{"compound": "AuYNa₂I₅Br", "space_group": "P1, No. 1", "method": "PET-OMat-S (machine-learned potential)", "lowest optical phonon frequency at Γ (imaginary shown as negative) [cm-1]": 23.72}
{"compound": "bismuth selenobromide (BiSeBr)", "space_group": "P6₃mc, No. 186", "system": "biaxial ε∥ = +0.75%, (0001) plane", "method": "rVV10", "lowest optical phonon frequency at Γ (imaginary shown as negative) [cm-1]": 20.93}
{"compound": "magnesium boron nitride (Mg₃BN₃)", "space_group": "P6₃/mmc, No. 194", "method": "LDA", "lowest optical phonon frequency at Γ (imaginary shown as negative) [cm-1]": 46.99, "average electronic part of the relative permittivity": 4.153, "directionally averaged long-wavelength refractive index": 2.038}
{"compound": "HfSnSi₂O₈", "space_group": "P2/m, No. 10", "method": "PBEsol", "lowest optical phonon frequency at Γ (imaginary shown as negative) [cm-1]": 113.3, "average electronic part of the relative permittivity": 4.196, "directionally averaged long-wavelength refractive index": 2.049}
{"compound": "scheelite-type LuVO4", "space_group": "I41/a", "method": "HSE12s", "lowest optical phonon frequency at Γ (imaginary shown as negative) [cm-1]": 114.8}
{"compound": "Hg4ZnSSe4", "space_group": "R3m", "method": "MACE-MPA-0 (machine-learned potential)", "lowest optical phonon frequency at Γ (imaginary shown as negative) [cm-1]": 17.64}
{"compound": "GaAl₂CuLa", "space_group": "I4mm, No. 107", "system": "biaxial ε∥ = -3%, (001) plane", "method": "r2SCAN", "lowest optical phonon frequency at Γ (imaginary shown as negative) [cm-1]": 111.7}
{"compound": "Zn₄HgSe₂Te₃", "space_group": "R3m, No. 160", "system": "+1.2% [112̄0] uniaxial strain", "method": "Stillinger-Weber (force field)", "lowest optical phonon frequency at Γ (imaginary shown as negative) [cm-1]": 28.92}
{"compound": "InCuAg", "space_group": "I4mm, No. 107", "system": "biaxial ε∥ = -3%, (100) plane", "method": "PBEsol", "lowest optical phonon frequency at Γ (imaginary shown as negative) [cm-1]": 110.2}
{"compound": "SnCoNb half-Heusler", "method": "LDA", "lowest optical phonon frequency at Γ (imaginary shown as negative) [cm-1]": 217.9}
{"compound": "CdSe", "space_group": "R3m", "method": "Stillinger-Weber (force field)", "lowest optical phonon frequency at Γ (imaginary shown as negative) [cm-1]": 41.10}
{"compound": "Mg3Zr2", "space_group": "R-3m", "system": "+2% biaxial strain in the (0001) plane", "method": "PBEsol", "lowest optical phonon frequency at Γ (imaginary shown as negative) [cm-1]": 65.29}
{"compound": "HgSr₂O₃", "space_group": "I4/mmm, No. 139", "method": "PBEsol", "lowest optical phonon frequency at Γ (imaginary shown as negative) [cm-1]": 63.13}
{"compound": "La2Ni3Ge", "space_group": "P-6m2", "system": "-1% biaxial strain in the (0001) plane", "method": "HSE06", "lowest optical phonon frequency at Γ (imaginary shown as negative) [cm-1]": 73.33}
{"compound": "TiMo3S5Se3", "space_group": "P3m1", "method": "r2SCAN+rVV10", "lowest optical phonon frequency at Γ (imaginary shown as negative) [cm-1]": 20.97}
{"compound": "Mn5Ga2Al", "space_group": "I4/mmm", "method": "PBEsol", "remark": "not the ground state", "lowest optical phonon frequency at Γ (imaginary shown as negative) [cm-1]": 165.8}
{"compound": "B20 NiSi", "space_group": "P213", "system": "-1.2% uniaxial strain along [001]", "method": "r2SCAN", "lowest optical phonon frequency at Γ (imaginary shown as negative) [cm-1]": 108.6}
{"compound": "KLa2NbO6", "space_group": "C2/m", "system": "+3% biaxial strain in the (010) plane", "method": "r2SCAN", "lowest optical phonon frequency at Γ (imaginary shown as negative) [cm-1]": 83.87}
{"compound": "monteponite (cadmium oxide)", "system": "biaxial ε∥ = +0.8%, (001) plane", "method": "PBEsol", "lowest optical phonon frequency at Γ (imaginary shown as negative) [cm-1]": 235.9}
{"compound": "Ti3Mo2", "space_group": "R-3m", "system": "+2% biaxial strain in the (0001) plane, other dimensions held", "method": "r2SCAN", "lowest optical phonon frequency at Γ (imaginary shown as negative) [cm-1]": 144.7}
{"compound": "HfCu₂P₂", "space_group": "P3̄m1, No. 164", "system": "-1.5% (0001) biaxial strain, out-of-plane dimension fixed", "method": "PET-OMAD-S (machine-learned potential)", "lowest optical phonon frequency at Γ (imaginary shown as negative) [cm-1]": 115.2}
{"compound": "W₂InScO₈", "space_group": "P3̄m1, No. 164", "method": "r2SCAN", "lowest optical phonon frequency at Γ (imaginary shown as negative) [cm-1]": 25.02, "average electronic part of the relative permittivity": 3.424, "directionally averaged long-wavelength refractive index": 1.850, "optical anisotropy Δn (ne − no)": -0.079}
{"compound": "ZnMgTlBO₃Br₂", "space_group": "R3, No. 146", "method": "HSE06", "lowest optical phonon frequency at Γ (imaginary shown as negative) [cm-1]": 27.56}
{"compound": "gold(I) iodide (AuI)", "space_group": "Cmme, No. 67", "method": "HSE06+D3(BJ)", "lowest optical phonon frequency at Γ (imaginary shown as negative) [cm-1]": 35.75}
{"compound": "Ga₂Zn₃O₆", "space_group": "R3m, No. 160", "method": "PBEsol", "lowest optical phonon frequency at Γ (imaginary shown as negative) [cm-1]": 55.43}
{"compound": "CdNa₂STe", "space_group": "P3m1, No. 156", "system": "sheared by +1.12% between the [11̄00] and [0001] axes", "method": "MACE-MPA-0 (machine-learned potential)", "lowest optical phonon frequency at Γ (imaginary shown as negative) [cm-1]": 67.00}
{"compound": "Ti₂HfZn₃N₆", "space_group": "C2/m, No. 12", "method": "PBEsol", "lowest optical phonon frequency at Γ (imaginary shown as negative) [cm-1]": -102.6}
{"compound": "Pd₂La₂SiAs", "space_group": "P6̄m2, No. 187", "system": "P = 2 GPa", "method": "PET-OMat-S (machine-learned potential)", "lowest optical phonon frequency at Γ (imaginary shown as negative) [cm-1]": -36.30}
{"compound": "CaPb2S3", "space_group": "P-3m1", "method": "WC", "lowest optical phonon frequency at Γ (imaginary shown as negative) [cm-1]": 52.90}
{"compound": "RuLaBa₂O₆", "space_group": "P1̄, No. 2", "method": "r2SCAN", "remark": "not the ground state", "lowest optical phonon frequency at Γ (imaginary shown as negative) [cm-1]": 44.81}
{"compound": "Bi2GaS4I", "space_group": "C2/m", "method": "PET-MAD-S 1.6 (machine-learned potential)", "lowest optical phonon frequency at Γ (imaginary shown as negative) [cm-1]": -65.30}
{"compound": "CdH4O2Br2", "space_group": "C2/m", "system": "on the lattice of MgH4O2Br2", "method": "r2SCAN", "lowest optical phonon frequency at Γ (imaginary shown as negative) [cm-1]": -128.8, "average electronic part of the relative permittivity": 2.827, "directionally averaged long-wavelength refractive index": 1.681}